When SnCl4·5H2O (C2/c) is calculated with r2SCAN+rVV10, the formation energy is -1.15 eV per atom.

We ran r2SCAN+rVV10 on C2H2BrN3Zn (P21/c) and found that its formation energy is -0.25 eV per atom.